DFT results

[DFT-r2SCAN] Pd8Al21 (No. 88): Pd 4d projected DOS at the Fermi level (states/eV per Pd atom) = 0.10, Al 3p projected DOS at the Fermi level (states/eV per Al atom) = 0.18
[DFT-r2SCAN] Hf3MnN (No. 63): 44 component of the elastic stiffness tensor in Voigt notation = 92.9 GPa, 55 component of the elastic stiffness tensor in Voigt notation = 88.0 GPa, 66 component of the elastic stiffness tensor in Voigt notation = 103 GPa
[DFT-r2SCAN] Ti2Nb5Ru (Pbam): ε_2^inter(0.5 eV) = 131, ε_2^inter(0.75 eV) = 59, ε_2^inter(1 eV) = 41, ε_2^inter(1.25 eV) = 32, ε_2^inter(1.5 eV) = 27, ε_2^inter(2 eV) = 24
[DFT-r2SCAN] MoCrNi14 (No. 123): closest Ni–Ni contact distance = 2.46 Å, shortest Cr–Ni distance = 2.49 Å, shortest Mo–Ni distance = 2.49 Å